{"formula": "Mo2VSe5Te", "sg": "Cm", "xc": "HSE06+D3(BJ)", "remark": "doubtful", "theoretical energy gap [eV]": 0.50}
{"formula": "BaSrCa3", "sg": "Cmcm", "xc": "r2SCAN", "crystal density [g/cc]": 2.31}